[r²SCAN] Sr8Al7 (P2_13): number of electrons in occupied 3p states per Al atom = 2.9, centroid of the occupied Al 3p PDOS (EF = 0) = -1.64 eV
[r²SCAN] ThFe4P2 (Pnnm): number of electrons in occupied 3p states per P atom = 3.8, centroid of the occupied P 3p PDOS (EF = 0) = -4.67 eV
[r2SCAN+rVV10] BaPtAs (I41md): number of electrons in occupied 5p states per Ba atom = 6.0, centroid of the occupied Ba 5p PDOS (EF = 0) = -13.04 eV, number of electrons in occupied 5d states per Pt atom = 9.2, centroid of the occupied Pt 5d PDOS (EF = 0) = -2.96 eV, number of electrons in occupied 4s states per As atom = 1.7, centroid of the occupied As 4s PDOS (EF = 0) = -10.92 eV
[r²SCAN] SrLa2Ga6 (P6/mmm): number of electrons in occupied 5d states per La atom = 2.0, centroid of the occupied La 5d PDOS (EF = 0) = -1.74 eV, number of electrons in occupied 4f states per La atom = 0.1, centroid of the occupied La 4f PDOS (EF = 0) = -1.45 eV, number of electrons in occupied 4s states per Ga atom = 1.0, centroid of the occupied Ga 4s PDOS (EF = 0) = -6.60 eV